{"formula": "NaHBrI", "sg": "Pm", "xc": "DFT-r2SCAN", "volume of the conventional unit cell (4 atoms) [Å³]": 126.0}
{"formula": "Mn2FeMoO6 (manganese iron molybdenum oxide)", "sg": "P1", "xc": "r²SCAN+U", "unit cell volume (10 atoms) [Å³]": 111.5, "volume per atom [Å³]": 11.15}
{"formula": "TiV2TaC4", "sg": "P2/m", "xc": "PET-OMat-S (machine-learned potential)", "cell volume [Å³]": 79.04, "number of atoms in the cell": 8, "volume per atom [Å³]": 9.880}
{"formula": "Co3Be2B (cobalt beryllium boride)", "sg": "Cmmm", "xc": "DFT-r2SCAN", "conventional cell volume [Å³]": 96.72, "number of formula units Z": 2}
{"formula": "Al4Mo2O9", "sg": "P-3c1", "xc": "r²SCAN+U", "volume of the unit cell (30 atoms) [Å³]": 287.4, "volume per atom [Å³]": 9.580}
{"formula": "CaY8 intermetallic", "sg": "I4/mmm", "xc": "DFT-r2SCAN", "unit-cell volume [Å³]": 623.9, "number of formula units Z": 2}
{"formula": "Ti2CSn MAX phase", "xc": "DFT-PBEsol", "conventional cell volume [Å³]": 116.4, "number of atoms in the cell": 8, "volume per atom [Å³]": 14.55}
{"formula": "Pd6InBi2", "sg": "P-62m", "xc": "MACE-MPA-0 (machine-learned potential)", "cell volume (9 atoms) [Å³]": 165.9, "volume per atom [Å³]": 18.44}
{"formula": "Na2Pt2Ge", "sg": "C2/c", "xc": "vdW-DF3-opt2", "unit cell volume (Z = 4) [Å³]": 411.0}
{"formula": "Sn4Se3S", "sg": "Pm", "xc": "r²SCAN+rVV10", "unit cell volume [Å³]": 213.2, "number of atoms in the cell": 8, "volume per atom [Å³]": 26.65}
{"formula": "Zn11BeW12O48 (zinc beryllium tungsten oxide)", "sg": "C2", "xc": "r²SCANh", "unit cell volume (144 atoms) [Å³]": 1558}
{"formula": "RbAuS3 (rubidium gold sulfide)", "sg": "C2/c", "xc": "r²SCAN+rVV10", "volume of the unit cell (Z = 4) [Å³]": 535.8}